[r²SCAN+U+rVV10] MnMo₂O₈ [P1̄, triclinic], T = 300 K: frequency below which heat is carried (50%) = 60 cm-1, frequency below which heat is carried (90%) = 197 cm-1
[r²SCAN+U] BaCr(AsO₄)₂ [C2/m, monoclinic], T = 600 K: frequency below which heat is carried (50%) = 105 cm-1, frequency below which heat is carried (90%) = 447 cm-1